Simulation summary

Crystal, Symmetry, Method, Partial DOS of Ag 4d states at E_F per eV and Ag atom, Partial DOS of In 5s states at E_F per eV and In atom, Partial DOS of In 5p states at E_F per eV and In atom, Partial DOS of Al 3p states at E_F per eV and Al atom
Ag4In2Al, Cm, r2SCAN, 0.049, 0.14, 0.33, 0.30